ScMgNb (P4/nmm) / DFT (r2SCAN) / minimum Nb–Nb interatomic distance 2.76 Å / shortest Sc–Nb bond length 3.02 Å / minimum Mg–Mg interatomic distance 3.06 Å
V6WGe (Amm2), neutral Ge-on-V antisite (site 1 of 4), 32-atom cell / BEEF-vdW / density of states N(E) averaged over approximately E_F ± 0.4 eV 0.870 states/eV per atom
NbPt₅ (P2/m) / optPBE-vdW / theoretical E_gap 0.00 eV
Au (111) coating on Mo₂N (101) (anti-anatase type) / r²SCAN+rVV10 / separation work 2.54 J m⁻² / metal–substrate work of adhesion W_a (not exceeding 2σ_metal) 2.45 J m⁻² / contact angle 0 ° / interfacial distance 1.96 Å
Nb₅IrRh₄(110) surface (P4/mmm), film thickness 8.0 Å / DFT-PBEsol / E_vac − E_F 4.47 eV
PdCo₂RhO₆ (R3), 75% unlike-species pairs, R3 ordering / DFT (r2SCAN) (remark: doubtful: the run may have ended in a false, metastable or unconverged electronic or spin state) / net magnetic moment μ 0.22 μB per atom
CaMgSeS (Amm2), -2.4% uniaxial deformation along [010] / r²SCANh / theoretical minimum direct band gap 3.807 eV
Hf₃S (Cmcm) / DFT (r2SCAN) / elastic constant C11 171 GPa / elastic constant C12 117 GPa / elastic constant C13 158 GPa / elastic constant C22 197 GPa / elastic constant C23 65.7 GPa / elastic constant C33 145 GPa